Computed values

ZnMoF6 [R-3]; AK13; magnetization M 0.25 μB/atom
Al$_{3}$LuO$_{6}$ [#14]; r2SCAN+rVV10; magnetization M 0.00 μB/atom
K4CeY3Se8 [R-3m]; r2SCAN+rVV10; magnetization M 0.06 μB/atom
Mn3WO6 [R-3]; LDA+U+SOC (remark: not the ground state); magnetization M 1.50 μB/atom
Au$_{2}$Ga$_{2}$Mg [#59]; r2SCAN+rVV10; magnetization M 0.00 μB/atom
AgAlMg$_{2}$Se$_{4}$ [#121]; DFT (r2SCAN); magnetization M 0.00 μB/atom
FeSiTi [#194], fixed TiFeGe cell; SCAN+rVV10 (remark: doubtful); magnetization M 0.21 μB/atom
Ba$_{3}$O$_{12}$Ta$_{4}$ [#229]; DFT-PBEsol; magnetization M 0.00 μB/atom
O$_{20}$SnTi$_{9}$ [#12]; DFT (r2SCAN); magnetization M 0.00 μB/atom
V3PtC [Imma]; DFT (r2SCAN); magnetization M 0.00 μB/atom
AgCo [#11]; optB88-vdW; magnetization M 0.82 μB/atom
antiperovskite Mn$_{3}$NZn [#221]; DFT-PBEsol (remark: doubtful: two programs disagree under PBEsol); magnetization M 0.75 μB/atom
Ti4Ta2Nb [P-1]; DFT (r2SCAN); magnetization M 0.00 μB/atom
Ta4Co4Si7 [I4/mmm]; DFT (r2SCAN); magnetization M 0.00 μB/atom
Pt; DFT (r2SCAN); magnetization M 0.00 μB/atom
Gd3ONSe2 [C2/m]; DFT (r2SCAN); magnetization M 0.00 μB/atom
Cl$_{2}$Se$_{3}$Zn$_{4}$ [#31]; r2SCAN+rVV10; magnetization M 0.00 μB/atom
B$_{3}$NbZr [#63]; DFT (r2SCAN); magnetization M 0.00 μB/atom
HgMo$_{4}$S$_{8}$ [#36]; DFT (r2SCAN); magnetization M 0.00 μB/atom
beta-FeB [Pnma]; OFR2; magnetization M 0.71 μB/atom; vs experiment: saturation moment per atom = 0.56 μB (extrapolated to 0 K)
LiNi$_{2}$O$_{4}$ [#74]; r2SCAN+U; magnetization M 0.14 μB/atom
ordered GdNiSn$_{0.5}$Ge$_{0.5}$ [#187], superlattice period 1 + 1; SCAN+rVV10; magnetization M 2.38 μB/atom
Mn$_{6}$O$_{12}$Ti [#2]; r2SCAN+U; magnetization M 1.16 μB/atom
AlPdSc$_{4}$ [#216]; DFT (r2SCAN); magnetization M 0.14 μB/atom
GeLaMn [#129], under uniaxial strain of +2% in the [001] direction; r2SCAN+SOC; magnetization M 1.01 μB/atom
Ni$_{3}$O$_{5}$Ti [#147]; r2SCAN+U; magnetization M 0.00 μB/atom
(11$\bar{2}$0) Al$_{3}$CoCu$_{2}$ surface [#156], 5.4 Å thick layer; vdW-DF-cx; magnetization M 0.17 μB/atom
MgMn$_{2}$Ti [#123]; PBEsol+SOC (remark: doubtful); magnetization M 0.92 μB/atom
BaBiO$_{6}$Sr$_{2}$ [#14]; DFT (r2SCAN); magnetization M 0.10 μB/atom
Gd3NSe3 [Pnma]; r2SCAN+rVV10; magnetization M 0.00 μB/atom
Co$_{3}$Sn$_{4}$ [#166]; hybrid DFT (HSE06); magnetization M 0.25 μB/atom
CuTiO2(TeO3) [P212121]; r2SCAN+rVV10; magnetization M 0.00 μB/atom